With DFT-HSE06, we obtain for a nitrogen substitutional on carbon (next to 4 Ge) in monoclinic Ge6Si5C3 (space group Cm, #8) (1 in 6) a substitutional energy of 0.05 eV. Calculations on the hexagonal YCo5(11-20) surface (space group P6/mmm, #191) with DFT-r2SCAN yield a work function of 3.97 eV. With DFT-r2SCAN, we obtain for orthorhombic Rh2CuAl3 (space group Cmmm, #65) a reflectivity at 450 nm of 36 %, a reflectivity at 550 nm of 47 %, a reflectivity at 633 nm of 53 % and a reflectivity at 650 nm of 54 %. In the lab, SiC (phase not stated) shows a bulk modulus of 213.1 GPa (ceramic, hot-pressed, sample density 3.177 g/cm3, ultrasonic). With DFT-r2SCAN, we obtain for trigonal SiC (space group P-3m1, #164) a bulk elastic modulus of 215 GPa. Calculations on delafossite ScCuO2 (space group R-3m, #166) (-1.2% uniaxial strain along [0001]) with PET-MAD-S 1.6 (machine-learned potential) yield a strain energy of 1.927 meV atom⁻¹ and a tension-positive uniaxial stress of -4.045 GPa. Calculations on NbCoGa (space group P-62m) with DFT-r2SCAN (remark: metallic, and in good metals electrons carry most of the heat) yield a K/μ of 1.93, a longitudinal speed of sound of 6.11 km/s, a transverse sound velocity of 3.38 km/s, an average elastic wave velocity vm of 3.77 km/s, a Debye temperature TD of 464 K and a minimal lattice thermal conductivity (k_min) of 1.2 W/(m K). With DFT-r2SCAN, we obtain for ZrTiAu2Ge4 (space group P4mm) an imaginary part of the dielectric constant due to interband transitions at 3 eV of 18 and an imaginary part of the dielectric constant due to interband transitions at 5 eV of 9.6. Calculations on monoclinic Na2Np2VS6 (space group C2/m, #12) with DFT-r2SCAN yield a calculated direct band gap of 0.40 eV and a calculated SOC-corrected band gap of 0.34 eV. Calculations on a cadmium substitutional on bismuth in orthorhombic Bi24V2O41 (space group P222, #16) with the study of a defect (r2SCAN, against HSE06's band edges) yield a formation energy of the defect with the Fermi level at mid-gap, under growth conditions that favour it of 0.00 eV. With r2SCAN+U, we obtain for a neutral vacancy on the manganese sublattice in orthorhombic BaMnF4 (space group Cmc21, #36) (Mn-rich) an E_f of 4.62 eV. With DFT-r2SCAN, we obtain for monoclinic ordered Sc0.125Al0.875N (space group Cm, #8) (at 300 K) a lattice thermal conductivity of 100 W/(m K), a lattice thermal conductivity κl in the absence of isotopic disorder of 100 W/(m K), a lattice thermal conductivity at a grain size of 100 nm of 38 W/(m K), a thermal diffusivity α (lattice only) of 43 mm²/s, an isochoric heat capacity per unit volume of 2.37 MJ/(m³ K) and an anharmonic phonon line width in % of frequency (heat-capacity-weighted average) of 0.25. Calculations on a lithium substitutional on cadmium in rhombohedral Na4CdU3N8 (space group R-3m, #166) (in equilibrium with the phases into which the crystal would decompose) with r2SCAN with HSE06 band edges yield a formation energy at the VBM for charge state 0 of 0.98 eV and a formation energy at the VBM for charge state -1 of 1.02 eV. With DFT-PBEsol, we obtain for tetragonal CeSnO4 (space group P4/nmm, #129) (2 + 2 superlattice) a formation enthalpy of -2.44 eV atom⁻¹. With DFT-HSE06, we obtain for orthorhombic Fr2P3 (space group Fmmm, #69) a calculated band-gap energy of 1.36 eV. With r2SCAN with HSE06 band edges, we obtain for Ti2AlC/O-terminated diamond(001) (remark: this method failed its lab check) a barrier height ΦBn of 3.62 eV and a barrier height ΦBp of 1.67 eV. Calculations on monoclinic Rb3Np2PuSe6 (space group C2/m, #12) with r2SCAN+rVV10 yield a ⟨V_Bader⟩(Rb) of 28.7 Å³, a ⟨V_Bader⟩(Np) of 22.5 Å³, a ⟨V_Bader⟩(Pu) of 22.2 Å³ and a ⟨V_Bader⟩(Se) of 38.4 Å³.